Calculated properties

Compound  Symmetry  Case  observed  Method  Remark  Calculated band gap [eV]
K3Ca2PuO6  C2/m  -  -  HSE06 hybrid DFT  -  3.19
monoclinic C5H8O3S2  P21/c  under 1 GPa  -  HSE06+D3  -  4.07
tetragonal V2Os2Al  I4/mmm  -  -  r2SCAN meta-GGA  -  0.00
monoclinic CdSn2Cl6  C2/m  -  -  r2SCAN+rVV10  -  3.18
chalcopyrite AgInSe2  -  ε_[001] = +2.4%, uniaxial  unstrained AgInSe2 (I-42d): band gap 1.2 eV  DFT (PBEsol)  -  0.00
monoclinic KAgPuS3  P21/m  -  -  HSE06 hybrid DFT  -  1.05
monoclinic Na3CePu2Se6  C2/m  -  -  HSE06 hybrid DFT  -  2.43
orthorhombic Tl2TiO3  Pnma  -  -  HSE06 hybrid DFT  -  2.82
orthorhombic Rb5HCl4  Immm  -  -  r2SCAN+rVV10  -  3.78
hexagonal SrYPt2As2  P63/mmc  -  -  r2SCAN meta-GGA  -  0.00
monoclinic ScSbO4  P2/c  -  -  HSE06 hybrid DFT  -  4.76
monoclinic PbSn4ZnSe6  P2/m  -  -  optB88-vdW  -  0.00
monoclinic CaGeCl4  C2/m  -  -  rVV10  -  2.93
Ca2Zn2GeSn  P-6m2  -  -  HSE06 hybrid DFT  -  0.00
Ba2Sc2O5  Ima2  -  -  r2SCANh  -  3.99
zinc blende InBi  -  -  -  r2SCAN+rVV10  -  0.00
monoclinic Tl2Pb3PaSe6  C2/m  -  -  r2SCAN+rVV10  -  0.47
monoclinic Gd2W4O15  P21/c  -  -  r2SCAN meta-GGA  -  4.40
Na2TiO3  C2/c  (001) surface, 10.0 Å film  -  HSE12s  -  4.95
Hf3SSe5  P3m1  -  -  DFT-LDA  doubtful: the gap is so narrow that the bands may be crossed or inverted  0.05
hexagonal HfWSe2Te2  P-6m2  -  -  optB88-vdW  -  0.00
rhombohedral Co3Al2  R-3m  ε_[0001] = -0.8%, uniaxial  -  DFT (PBEsol)  -  0.00
trigonal NbWGeC3  P3m1  -  -  HISS+SOC  -  0.00
tetragonal B3N2P  I-4m2  ε_[100] = +1.5%, uniaxial  -  GLLB-SC  -  2.00
monoclinic Mg6AgIn3  P21/m  -  -  r2SCAN meta-GGA  -  0.00
tetragonal Na2SrNp2O7  I4/mmm  -  -  r2SCAN meta-GGA  -  0.63
Ti7Mo(CO3)16  P-1  -  -  HSE06 hybrid DFT  -  1.92
trigonal TlHgScBr6  P312  -  -  HSE06 hybrid DFT  -  2.68
PtSiO3  C2/m  -  -  HSE06 hybrid DFT  -  2.83
orthorhombic Sc2TiIn  Cmcm  -  -  r2SCAN meta-GGA  -  0.00
orthorhombic Si(NH3)2F4·2NH3  Cmce  -  -  HSE06 hybrid DFT  -  6.88
triclinic C15H14BrNO2  P-1  -  -  r2SCAN+rVV10  -  3.27